DFT results

When AuIn5La6 (Immm, #71) is calculated with r2SCAN, the mean net atomic charge of La from Bader analysis is 1.25 e, the mean net atomic charge of Au from Bader analysis is -1.53 e and the mean net atomic charge of In from Bader analysis is -1.19 e.

We ran r2SCAN+rVV10 on Ba2GeSe2Te2 (P21/m, #11) and found that its mean net atomic charge of Ba from Bader analysis is 1.46 e, its mean net atomic charge of Ge from Bader analysis is 0.72 e, its mean net atomic charge of Te from Bader analysis is -0.83 e and its mean net atomic charge of Se from Bader analysis is -0.98 e.

When Hg3GeS2F6 (P-3m1) is calculated with r2SCAN+rVV10, the mean net atomic charge of Hg from Bader analysis is 0.78 e, the mean net atomic charge of Ge from Bader analysis is 2.80 e, the mean net atomic charge of S from Bader analysis is -0.29 e and the mean net atomic charge of F from Bader analysis is -0.76 e.

When La3O7P (C2/m, #12) is calculated with r2SCAN, the mean net atomic charge of La from Bader analysis is 2.17 e, the mean net atomic charge of P from Bader analysis is 3.85 e and the mean net atomic charge of O from Bader analysis is -1.48 e.

We ran r2SCAN+rVV10 on C10H7BF2 (P21/c) and found that its mean net atomic charge of C from Bader analysis is -0.10 e, its mean net atomic charge of H from Bader analysis is 0.06 e, its mean net atomic charge of B from Bader analysis is 2.33 e and its mean net atomic charge of F from Bader analysis is -0.86 e.

When AgBiGa4 (C2/m, #12) is calculated with r2SCAN, the mean net atomic charge of Ag from Bader analysis is -0.24 e, the mean net atomic charge of Ga from Bader analysis is 0.07 e and the mean net atomic charge of Bi from Bader analysis is -0.02 e.

We ran r2SCAN+rVV10 on Cs2PbICl3 (I4mm) and found that its mean net atomic charge of Cs from Bader analysis is 0.87 e, its mean net atomic charge of Pb from Bader analysis is 1.26 e, its mean net atomic charge of I from Bader analysis is -0.73 e and its mean net atomic charge of Cl from Bader analysis is -0.75 e.

When La2Rh4Sb3Y (P-4m2, #115) is calculated with r2SCAN, the mean net atomic charge of La from Bader analysis is 1.55 e, the mean net atomic charge of Y from Bader analysis is 1.53 e, the mean net atomic charge of Rh from Bader analysis is -0.98 e and the mean net atomic charge of Sb from Bader analysis is -0.24 e.

When Ni14PtRh (Amm2, #38) is calculated with r2SCAN, the mean net atomic charge of Ni from Bader analysis is 0.06 e, the mean net atomic charge of Rh from Bader analysis is -0.23 e and the mean net atomic charge of Pt from Bader analysis is -0.63 e.

When AuGa2Pt2 (P4/mbm, #127) is calculated with r2SCAN, the mean net atomic charge of Pt from Bader analysis is -0.80 e, the mean net atomic charge of Au from Bader analysis is -0.14 e and the mean net atomic charge of Ga from Bader analysis is 0.87 e.

We ran r2SCAN+U on AgCu3Cr4O12 (Im-3) and found that its mean net atomic charge of Ag from Bader analysis is 0.81 e, its mean net atomic charge of Cu from Bader analysis is 1.28 e, its mean net atomic charge of Cr from Bader analysis is 2.02 e and its mean net atomic charge of O from Bader analysis is -1.06 e.

We ran r2SCAN+rVV10 on Y6CoCl10 (P-1) and found that its mean net atomic charge of Y from Bader analysis is 1.79 e, its mean net atomic charge of Co from Bader analysis is -2.78 e and its mean net atomic charge of Cl from Bader analysis is -0.80 e.

When KSTl (P21/m, #11) is calculated with r2SCAN+rVV10, the mean net atomic charge of K from Bader analysis is 0.79 e, the mean net atomic charge of Tl from Bader analysis is 0.38 e and the mean net atomic charge of S from Bader analysis is -1.17 e.

We ran r2SCAN on marcasite-type As2Os and found that its mean net atomic charge of Os from Bader analysis is -0.03 e and its mean net atomic charge of As from Bader analysis is 0.02 e.

When Cd2Ho (P6/mmm, #191) is calculated with r2SCAN, the mean net atomic charge of Ho from Bader analysis is 1.42 e and the mean net atomic charge of Cd from Bader analysis is -0.71 e.

We ran r2SCAN+rVV10 on HfK3S8Sm3 (R-3m, #166) and found that its mean net atomic charge of K from Bader analysis is 0.82 e, its mean net atomic charge of Sm from Bader analysis is 1.95 e, its mean net atomic charge of Hf from Bader analysis is 2.29 e and its mean net atomic charge of S from Bader analysis is -1.32 e.

We ran r2SCAN on AlCoZr (Pnma, #62) and found that its mean net atomic charge of Zr from Bader analysis is 1.41 e, its mean net atomic charge of Co from Bader analysis is -2.59 e and its mean net atomic charge of Al from Bader analysis is 1.18 e.

We ran r2SCAN on alpha-cerium sesquisulfide and found that its mean net atomic charge of Ce from Bader analysis is 1.88 e and its mean net atomic charge of S from Bader analysis is -1.25 e.

When CdCs2F6Pb (Fm-3m, #225) is calculated with r2SCAN, the mean net atomic charge of Cs from Bader analysis is 0.92 e, the mean net atomic charge of Pb from Bader analysis is 1.58 e, the mean net atomic charge of Cd from Bader analysis is 1.49 e and the mean net atomic charge of F from Bader analysis is -0.82 e.

We ran r2SCAN+U+rVV10 on Br6ISV3 (Cm, #8) and found that its mean net atomic charge of V from Bader analysis is 1.58 e, its mean net atomic charge of S from Bader analysis is -0.93 e, its mean net atomic charge of I from Bader analysis is -0.45 e and its mean net atomic charge of Br from Bader analysis is -0.56 e.

When C16H12N4O2S (P-1, #2) is calculated with r2SCAN+rVV10, the mean net atomic charge of O from Bader analysis is -0.52 e, the mean net atomic charge of N from Bader analysis is -0.91 e and the mean net atomic charge of S from Bader analysis is 1.50 e.

We ran r2SCAN+rVV10 on P2Te4Ti5 (R-3m, #166) and found that its mean net atomic charge of Ti from Bader analysis is 1.41 e, its mean net atomic charge of P from Bader analysis is -1.73 e and its mean net atomic charge of Te from Bader analysis is -0.90 e.

We ran r2SCAN+rVV10 on SnTe (Cmcm) and found that its mean net atomic charge of Sn from Bader analysis is 0.68 e and its mean net atomic charge of Te from Bader analysis is -0.68 e.

We ran r2SCAN on Al4Ga3GeSr2 (P-4m2, #115) and found that its mean net atomic charge of Sr from Bader analysis is 1.36 e, its mean net atomic charge of Ga from Bader analysis is -1.74 e, its mean net atomic charge of Al from Bader analysis is 1.02 e and its mean net atomic charge of Ge from Bader analysis is -1.59 e.